Au3NaSe2 (P-3m1, #164) / r2SCAN / total magnetic moment: 0.00 μB per formula unit
VCo4H5 (I4/m) / r2SCAN / total magnetic moment: 2.12 μB per formula unit
Sc4C2SbF2 (P63/mmc, #194) / r2SCAN / total magnetic moment: 0.00 μB per formula unit
Ag4CoFePd6 (I4/mmm, #139) / WC (remark: not the ground state) / total magnetic moment: 6.15 μB per formula unit
AgPrO3 (R-3c, #167) / SOGGA (remark: doubtful: the run may have ended in a false, metastable or unconverged electronic or spin state) / total magnetic moment: 0.00 μB per formula unit
Nd3SrTe4 (Pm-3m, #221) / PBEsol (remark: 4f moments left out) / total magnetic moment: 0.00 μB per formula unit
Pd4Fe3Pt5Co4Ni4 (I4mm) / optPBE-vdW (remark: another spin order may be lower) / total magnetic moment: 19.55 μB per formula unit
IrAuO4 (P21/c, #14) / r2SCAN (remark: the magnetic order is undecided) / total magnetic moment: 0.54 μB per formula unit
V2CrK3O8 (P-3m1, #164) / PBE+U / total magnetic moment: 0.00 μB per formula unit
RhH (Fm-3m, #225) / PBE / total magnetic moment: 0.4 μB per formula unit
C16H16CuN4O8 (P-1, #2) / r2SCAN+rVV10 / total magnetic moment: 1.00 μB per formula unit
Bi3Cu4Ni4Sb (Fm-3m, #225) / r2SCAN / total magnetic moment: 0.00 μB per formula unit